- K2BaHgCl6 (R3, rhombohedral): r²SCAN+rVV10 cell volume (hexagonal axes, 30 atoms) 956.1 Å³
- Y5Rh4Zn (P4/mmm, tetragonal): r2SCAN volume of the unit cell (10 atoms) 204.5 Å³